Crystal, Symmetry, System, Method, Result
1T-PdTe2, -, "(10-10) biaxial strain, ε = -1.5%", PET-OMat-S (machine-learned potential), E_strained − E_unstrained 3.411 meV per atom; avg. in-plane stress (+ = tension) -1.473 GPa
rhombohedral B4C, -, -, r2SCAN, strongest IR peak position 1726 cm^-1; intensity of the strongest IR band 1262 km/mol; infrared intensity sum 2340 km/mol; max. polar LO freq. 1783 cm^-1
CuPd5V2, Cmmm, -, r2SCAN, crystal density 10.23 g/cc; energy relative to competing phases 12 meV per atom; cohesive energy 4.47 eV/atom; electronic DOS g(E_F) 0.64 per eV per atom
C3MgS6Ta6, C2/m, -, r2SCAN, reflection dip wavelength λ_dip 660 nm; reflectance at the local minimum of the reflection spectrum 25 %
CaSnSe3, R-3, -, r2SCAN+rVV10, number of electrons in occupied 5s states per Sn atom 1.2; centre of gravity of the occupied Sn 5s states with respect to the top of the valence band -7.38 eV; number of electrons in occupied 5p states per Sn atom 2.0; number of electrons in occupied 4p states per Se atom 4.8; centre of gravity of the occupied Se 4p states with respect to the top of the valence band -1.61 eV
AsCa8P5, I-4, -, r2SCAN, color coordinate L* 51; a* -1; b* -19; C* value in CIELAB color space 19
K2Hg3Ge2S8, C2, at 300 K, r2SCAN+rVV10, a-axis lattice thermal conductivity 0.94 W/m-K; LTC along the b-axis 0.64 W/m-K; lattice thermal conductivity along [001] 0.87 W/m-K
HfNbSeTe3, Pm, -, rVV10, lowest q = 0 optical phonon frequency ν_opt (minus sign if imaginary) 72.99 cm^-1
Br9CdCs3Ge2, P-3m1, -, r2SCAN+rVV10, V/N 33.3 A^3/atom
epsilon-VO(PO4), Cc, holes, HSE06+SOC, maximum power factor per unit relaxation time (PF/τ) at 300 K 18 ×10¹⁰ W/(m K² s); maximum power factor per unit relaxation time (PF/τ) at 600 K 25 ×10¹⁰ W/(m K² s); maximum power factor per unit relaxation time (PF/τ) at 900 K 27 ×10¹⁰ W/(m K² s)
CdCsGdS3, Cmcm, -, r2SCAN+rVV10, ⟨μ_spin(Gd)⟩ including induced moments 7 μ_B
AgCu3P8, P21/c, -, HSE06, theoretical E_g 1.27 eV
Mn2RuV3, P4/mmm, -, r2SCAN, density of states at the Fermi level 0.63 per eV per atom
MnRu3Sc2, P63/mmc, -, r2SCAN, total magnetic moment per atom 0.00 μB/atom
Gd2O6Pu, P-3m1, -, r2SCAN, E_f -3.33 eV/atom
BaPSn, P4/nmm, -, r2SCAN+rVV10, V_zz(Ba) 10.7 ×10²¹ V/m²; (V_xx − V_yy)/V_zz at the Ba site 0.00; size of the Ba NMR quadrupolar coupling C_Q 61.2 MHz; highest zero-field quadrupole resonance frequency of the Ba nuclei 30.6 MHz; V_zz(Sn) -24.6 ×10²¹ V/m²; (V_xx − V_yy)/V_zz at the Sn site 0.00